Computed values

HSE06 run on cubic CsRaLaMoO₆ (space group F-43m) finished: unit cell volume = 652.0 Å³, number of atoms in the cell = 40
PET-OMat-S (machine-learned potential) run on tetragonal ZrCr₄N₅ (space group I4/mmm) finished: unit cell volume (20 atoms) = 195.5 Å³
r²SCAN run on orthorhombic AcIrGaSn₂ (space group Cmcm) finished: unit cell volume (Z = 4) = 480.8 Å³
PET-MAD-S 1.6 (machine-learned potential) run on orthorhombic MgHg₂SSe₂ (space group Cmc2₁) finished: unit cell volume = 655.1 Å³, number of atoms in the cell = 24
PBEsol run on Pt6Cu2Zn (space group Fmmm) finished: unit cell volume = 503.7 Å³, number of formula units Z = 4
HSE06 run on orthorhombic SrAuP (space group Cmcm) finished: unit cell volume (Z = 4) = 277.0 Å³
r²SCAN run on orthorhombic Mg₃La₂Ag (space group Pmm2) finished: unit cell volume (6 atoms) = 162.4 Å³
r²SCAN run on NaMnBeGe2 (space group P4/nmm) finished: unit cell volume (Z = 2) = 170.8 Å³